| Formula | Symmetry | Theory | Result |
|---|---|---|---|
| NbTa2C3 | P-3m1 | MACE-MPA-0 (machine-learned potential) | cell volume 135.3 Å³; number of atoms in the cell 12 |
| AgCuBa2Sb2 | P-6m2, hexagonal | DFT (PBEsol) | volume of the conventional unit cell 176.4 Å³; number of atoms in the cell 6; volume per atom 29.40 Å³ |